crystal & space group & case & theory & remark & result \\
\hline
monoclinic HfO2 & P21/c & Zr on Hf's site next to interstitial H & hybrid DFT (HSE06) & - & net spin moment (charge +1) 0 μB; net spin moment (charge -1) 0 μB \\
HfZrO4 (hafnium zirconium oxide) & Pc, No. 7 & Ta_Hf-V_Zr associate, modeled as an ordered alloy & hybrid DFT (HSE06) & Ta_Hf–v_Zr can rearrange into a lower defect & net spin moment (charge -1) 0 μB; net spin moment (charge -3) 0 μB; net spin moment (charge -4) 1 μB \\
β-Ga2O3 & - & C_O & hybrid DFT (HSE06) & - & net spin moment (charge +4) 0 μB; net spin moment (charge 0) 0 μB; net spin moment (charge -1) 1 μB; net spin moment (charge -2) 0 μB \\